{"formula": "Pd3Lu2S6", "sg": "Im-3m", "xc": "HSE06 with spin-orbit coupling", "difference between the direct and fundamental band gaps (HSE06+SOC) [eV]": 0.00, "HSE06 band gap reduction due to spin-orbit coupling [eV]": 0.06}
{"formula": "ScHfCu", "sg": "P4/nmm", "xc": "r²SCAN", "mean density of states in a window of roughly ±0.2 eV centred on E_F [states/eV per atom]": 1.165}
{"formula": "Li5SbS4", "sg": "Immm", "xc": "r²SCAN", "average Bader volume of Li [Å³]": 3.8, "average Bader volume of Sb [Å³]": 19.7, "average Bader volume of S [Å³]": 36.7}
{"formula": "HCl", "sg": "Cmc21", "xc": "r2SCAN+rVV10", "absolute value of the nuclear quadrupole coupling constant of chlorine [MHz]": 55.1, "highest ν_NQR(Cl) [MHz]": 27.7}
{"formula": "Lu2H2ClI3", "sg": "P3m1", "xc": "rVV10", "remark": "doubtful", "electron effective mass m* [m₀]": 0.81}
{"formula": "RbInS2", "sg": "R-3m", "case": "on the lattice of RbRhS2", "xc": "GGA-PBEsol", "bulk modulus B [GPa]": 113}
{"formula": "Ga4PdBa2Ge3", "sg": "P-4m2", "xc": "r²SCAN", "Ba 5p electron count per atom (filled states)": 5.9, "centre of gravity of the occupied Ba 5p states with respect to the Fermi energy [eV]": -13.87, "Pd 4d electron count per atom (filled states)": 9.4, "centre of gravity of the occupied Pd 4d states with respect to the Fermi energy [eV]": -2.97, "Ga 4s electron count per atom (filled states)": 1.3, "centre of gravity of the occupied Ga 4s states with respect to the Fermi energy [eV]": -6.34}
{"formula": "C12H10MgO5S", "sg": "C2/c", "case": "O-site N, 8f site at (0.02, 0.24, 0.97)", "xc": "HSE06", "(0/1-) defect level above the top of the valence band [eV]": 1.62, "(0/1-) defect level below the bottom of the conduction band [eV]": 2.56}